Simulation summary

At the r2SCAN meta-GGA level, La2MgRh3Sn4 (P-4m2) shows a reflectance (450 nm) of 39 %, a reflectance (550 nm) of 47 %, a reflectance (633 nm) of 46 % and a reflectance (650 nm) of 48 %. At the r2SCAN meta-GGA level, Zr4InSiC2 (P-6m2) shows a reflectance (450 nm) of 44 %, a reflectance (550 nm) of 49 %, a reflectance (633 nm) of 52 % and a reflectance (650 nm) of 53 %. At the r2SCAN meta-GGA level, Ca2RuAgN (P4/mmm) shows a reflectance (450 nm) of 55 %, a reflectance (550 nm) of 55 %, a reflectance (633 nm) of 58 % and a reflectance (650 nm) of 59 %. According to r2SCAN meta-GGA, Ca6RhPd5 (Cmmm) has a reflectance (450 nm) of 50 %, a reflectance (550 nm) of 64 %, a reflectance (633 nm) of 72 % and a reflectance (650 nm) of 73 %. According to r2SCAN meta-GGA, Ta3VB8 (P6/mmm) has a reflectance (450 nm) of 60 %, a reflectance (550 nm) of 68 %, a reflectance (633 nm) of 72 % and a reflectance (650 nm) of 73 %. According to r2SCAN meta-GGA, La2AgAu3 (Fmmm) has a reflectance (450 nm) of 48 %, a reflectance (550 nm) of 52 %, a reflectance (633 nm) of 64 % and a reflectance (650 nm) of 68 %. At the r2SCAN meta-GGA level, SrRhPtSn2 (P4/nmm) shows a reflectance (450 nm) of 51 %, a reflectance (550 nm) of 61 %, a reflectance (633 nm) of 67 % and a reflectance (650 nm) of 67 %. At the r2SCAN meta-GGA level, La2Rh3IrGa4 (P-4m2) shows a reflectance (450 nm) of 49 %, a reflectance (550 nm) of 54 %, a reflectance (633 nm) of 54 % and a reflectance (650 nm) of 54 %. According to r2SCAN meta-GGA, SrScPd (P4/nmm) has a reflectance (450 nm) of 37 %, a reflectance (550 nm) of 51 %, a reflectance (633 nm) of 61 % and a reflectance (650 nm) of 60 %. According to r2SCAN meta-GGA, Ag5ZnGa6 (C2/m) has a reflectance (450 nm) of 82 %, a reflectance (550 nm) of 82 %, a reflectance (633 nm) of 82 % and a reflectance (650 nm) of 82 %. According to r2SCAN meta-GGA, Sc8Ru2Pd (Imm2) has a reflectance (450 nm) of 48 %, a reflectance (550 nm) of 49 %, a reflectance (633 nm) of 50 % and a reflectance (650 nm) of 51 %. According to r2SCAN meta-GGA, MgCu6Zn5 (Cmmm) has a reflectance (450 nm) of 44 %, a reflectance (550 nm) of 72 %, a reflectance (633 nm) of 93 % and a reflectance (650 nm) of 94 %. At the r2SCAN meta-GGA level, LaCu3P2 (C2/m) shows a reflectance (450 nm) of 47 %, a reflectance (550 nm) of 45 %, a reflectance (633 nm) of 46 % and a reflectance (650 nm) of 46 %. At the r2SCAN meta-GGA level, Zr2TiRh5 (Pbam) shows a reflectance (450 nm) of 50 %, a reflectance (550 nm) of 53 %, a reflectance (633 nm) of 53 % and a reflectance (650 nm) of 53 %. According to r2SCAN meta-GGA, HfPdAgZn (F-43m) has a reflectance (450 nm) of 38 %, a reflectance (550 nm) of 31 %, a reflectance (633 nm) of 55 % and a reflectance (650 nm) of 59 %. At the r2SCAN meta-GGA level, ScTi2V (P4/mmm) shows a reflectance (450 nm) of 50 %, a reflectance (550 nm) of 49 %, a reflectance (633 nm) of 49 % and a reflectance (650 nm) of 49 %. According to r2SCAN meta-GGA, RuIr2Cu (P4/mmm) has a reflectance (450 nm) of 72 %, a reflectance (550 nm) of 73 %, a reflectance (633 nm) of 72 % and a reflectance (650 nm) of 73 %. According to r²SCAN+U, Ce3UO8 (R-3m) has a reflectance (450 nm) of 26 %, a reflectance (550 nm) of 20 %, a reflectance (633 nm) of 18 % and a reflectance (650 nm) of 18 %. At the r2SCAN meta-GGA level, ordered Mg0.5Zn2.5Pd (Pbam) shows a reflectance (450 nm) of 57 %, a reflectance (550 nm) of 62 %, a reflectance (633 nm) of 67 % and a reflectance (650 nm) of 70 %. At the r2SCAN meta-GGA level, Zr6Co2Ru (Immm) shows a reflectance (450 nm) of 58 %, a reflectance (550 nm) of 59 %, a reflectance (633 nm) of 59 % and a reflectance (650 nm) of 59 %. According to r2SCAN meta-GGA, MgTi2Ir2 (P4/mbm) has a reflectance (450 nm) of 48 %, a reflectance (550 nm) of 52 %, a reflectance (633 nm) of 51 % and a reflectance (650 nm) of 51 %. According to r2SCAN meta-GGA, Pd2AgAu (R3m) has a reflectance (450 nm) of 57 %, a reflectance (550 nm) of 64 %, a reflectance (633 nm) of 69 % and a reflectance (650 nm) of 69 %. According to r2SCAN meta-GGA, RuRh (P-3m1) has a reflectance (450 nm) of 74 %, a reflectance (550 nm) of 72 %, a reflectance (633 nm) of 71 % and a reflectance (650 nm) of 70 %. According to r2SCAN meta-GGA, Mg3Ag2Zn2P4 (P-3m1) has a reflectance (450 nm) of 46 %, a reflectance (550 nm) of 42 %, a reflectance (633 nm) of 39 % and a reflectance (650 nm) of 39 %. At the r2SCAN meta-GGA level, Zn9Ga2Al (P4/mmm) shows a reflectance (450 nm) of 83 %, a reflectance (550 nm) of 77 %, a reflectance (633 nm) of 88 % and a reflectance (650 nm) of 90 %. According to r2SCAN meta-GGA, ScPdIn5 (P4/mmm) has a reflectance (450 nm) of 56 %, a reflectance (550 nm) of 66 %, a reflectance (633 nm) of 66 % and a reflectance (650 nm) of 65 %. According to r2SCAN meta-GGA, Pd6Ag2Ge (P-62m) has a reflectance (450 nm) of 55 %, a reflectance (550 nm) of 57 %, a reflectance (633 nm) of 61 % and a reflectance (650 nm) of 61 %. At the r2SCAN meta-GGA level, LuCu5 (F-43m) shows a reflectance (450 nm) of 57 %, a reflectance (550 nm) of 62 %, a reflectance (633 nm) of 60 % and a reflectance (650 nm) of 58 %. At the r2SCAN meta-GGA level, Zr2Mo2C3 (C2/m) shows a reflectance (450 nm) of 46 %, a reflectance (550 nm) of 52 %, a reflectance (633 nm) of 51 % and a reflectance (650 nm) of 51 %. According to r2SCAN meta-GGA, PaCoAl (P-62m) has a reflectance (450 nm) of 59 %, a reflectance (550 nm) of 57 %, a reflectance (633 nm) of 56 % and a reflectance (650 nm) of 56 %. At the r2SCAN meta-GGA level, Zr3Ni2 (Immm) shows a reflectance (450 nm) of 53 %, a reflectance (550 nm) of 58 %, a reflectance (633 nm) of 61 % and a reflectance (650 nm) of 61 %. According to r2SCAN meta-GGA, Zr2MnFe3 (R-3m) has a reflectance (450 nm) of 55 %, a reflectance (550 nm) of 60 %, a reflectance (633 nm) of 60 % and a reflectance (650 nm) of 60 %.